Calculated properties

| Formula | Symmetry | Method | Result |
|---|---|---|---|
| ZnPInS4 | Imma | r²SCAN | volume of the conventional unit cell (Z = 4) 565.3 Å³ |
| La2RhAl | Amm2 | r²SCAN | cell volume (Z = 2) 209.4 Å³; volume per atom 26.17 Å³ |
| AgLaO2 | P63/mmc | r²SCAN | volume of the conventional unit cell (8 atoms) 155.5 Å³ |
| Ga3Sb2 | P-3m1 | r²SCAN | unit-cell volume (Z = 1) 126.7 Å³ |
| delafossite LuAgO2 | R-3m | PET-OMat-S (machine-learned potential) | cell volume V (hexagonal axes) 188.6 Å³; number of atoms in the cell 12 |
| Co2PI | P-6m2 | PBE | cell volume V 63.94 Å³; number of atoms in the cell 4; volume per atom 15.99 Å³ |
| Zn2Ga | P-3m1 | PBEsol | unit cell volume (3 atoms) 45.71 Å³; volume per atom 15.24 Å³ |
| Sr3Ga2S6 | I4/mmm | HSE06 | unit cell volume 525.2 Å³; number of atoms in the cell 22 |